Crystal	Space group	Case	Functional	net moment change per monovacancy (ΔM<sub>vac</sub>) [Bohr magnetons]
CaRh3Ge2	P6/mmm	neutral Rh vacancy	r²SCAN	0.00
Hf4Ge2N3	P63/mmc	neutral Ge vacancy	r²SCAN	0.00
TiNiPd<sub>2</sub>	#123	V<sub>Ni</sub><sup>×</sup> center	r²SCAN	0.00
huanzalaite (magnesium tungstate)	-	V<sub>O</sub><sup>×</sup> center	r²SCAN	0.00
Y<sub>5</sub>Ru<sub>2</sub>Sb	#140	V<sub>Sb</sub><sup>×</sup> center	r²SCAN	0.00
Ti<sub>33</sub>Ge<sub>2</sub>Si<sub>13</sub>	#22	V<sub>Ti</sub><sup>×</sup> center	r²SCAN	0.26